{"formula": "RbK3Na2Sb2", "sg": "P3m1", "xc": "r2SCAN+SOC", "volume of the conventional unit cell [Å³]": 308.7, "number of formula units Z": 1}
{"formula": "MgGeSi2P4", "sg": "I-4", "xc": "GGA-PBEsol", "volume of the conventional unit cell [Å³]": 320.5, "number of atoms in the cell": 16}
{"formula": "CsRbSCl₆", "sg": "P4/nmm", "xc": "WC", "volume of the conventional unit cell [Å³]": 495.9, "number of formula units Z": 2}
{"formula": "zinc-blende magnesium selenide", "xc": "GGA-PBEsol", "volume of the conventional unit cell [Å³]": 209.3, "number of atoms in the cell": 8}
{"formula": "Nb-V compound NbV", "sg": "Pm3̄m", "xc": "rVV10", "volume of the conventional unit cell [Å³]": 32.23, "number of formula units Z": 1}
{"formula": "Au-Zn-Cu compound Au₆ZnCu", "sg": "P4/mmm", "xc": "r²SCAN", "volume of the conventional unit cell (8 atoms) [Å³]": 131.3, "volume per atom [Å³]": 16.41}
{"formula": "ordered LaMg₃Si₀.₅Ge₀.₅", "sg": "Amm2", "xc": "PET-OMat-S (machine-learned potential)", "volume of the conventional unit cell [Å³]": 490.3, "number of atoms in the cell": 20}
{"formula": "Ca₂Zn₂SiGe", "sg": "P6̄m2", "xc": "GGA-PBEsol", "volume of the conventional unit cell [Å³]": 124.0, "number of formula units Z": 1}